Crystal	Space group	Functional	Result
Co₄Pt₉Ti₁₁	P2/m	r2SCAN meta-GGA	ΔE_hull 18 meV/atom; cohesive energy E_c 5.87 eV/atom; DOS at E_F 0.59 per eV per atom; unrenormalised electronic heat capacity coefficient 33.6 mJ/(mol K²); density ρ 11.99 g/cm^3; formation energy E_f calculated with spin–orbit coupling (SOC) -0.799 eV/atom
Cu₃RhY₂	Fmmm	r2SCAN meta-GGA	ΔE_hull 68 meV/atom; cohesive energy E_c 4.60 eV/atom; DOS at E_F 0.58 per eV per atom; unrenormalised electronic heat capacity coefficient 8.22 mJ/(mol K²); density ρ 7.07 g/cm^3